Simulation summary

We ran r2SCAN+rVV10 shifted to the HSE06 gap on C14H16MnN2O6 in P21/c and found that its onset of direct absorption at 1 per μm is 3.50 eV, its computed onset above band gap is 0.15 eV, its onset of direct absorption at 10 per μm is 5.66 eV, its direct absorption at 589 nm is 0.00 per μm and its efficiency of an ideal solar cell 0.5 μm thick by direct absorption is 0.8 %.
When CaCrO(PO4) in C2/c, no. 15 is calculated with r2SCAN+U shifted to the HSE06 gap, the onset of direct absorption at 1 per μm is 3.89 eV, the computed onset above band gap is 0.05 eV, the onset of direct absorption at 10 per μm is 5.61 eV, the direct absorption at 589 nm is 0.00 per μm and the efficiency of an ideal solar cell 0.5 μm thick by direct absorption is 0.1 %.
When Rb2KMg3H9 in R-3m is calculated with r2SCAN shifted to the HSE06 gap, the onset of direct absorption at 1 per μm is 4.90 eV, the computed onset above band gap is 0.97 eV, the onset of direct absorption at 10 per μm is 5.59 eV, the direct absorption at 589 nm is 0.00 per μm and the efficiency of an ideal solar cell 0.5 μm thick by direct absorption is 0.0 %.
When CsTbGeBr6 in P312 is calculated with r2SCAN+rVV10 shifted to the HSE06 gap (remark: 4f levels left out), the onset of direct absorption at 1 per μm is 4.44 eV, the computed onset above band gap is 0.02 eV, the onset of direct absorption at 10 per μm is 4.49 eV, the direct absorption at 589 nm is 0.00 per μm and the efficiency of an ideal solar cell 0.5 μm thick by direct absorption is 0.0 %.